Simulation summary

## rhombohedral CaC6
r²SCAN results
density: 2.58 g/cm³
energy above competing phases: 35 meV/atom
cohesive energy: 6.89 eV/atom
states at Fermi level: 0.20 per eV per atom

## KAgCl2 [I41/amd]
r2SCAN+rVV10 results
density: 3.56 g/cm³
energy above competing phases: 29 meV/atom
cohesive energy: 3.13 eV/atom